Computed values

compound & space group & theory & conventional cell volume (12 atoms) [Å³] \\
\hline
orthorhombic Mo2W3Ta & Amm2 & PET-OMat-S (machine-learned potential) & 196.1 \\